Simulation summary

Calculations on ZnBe3Se4 in P-43m with r2SCAN yield a net magnetic moment of 0.00 μB per formula unit.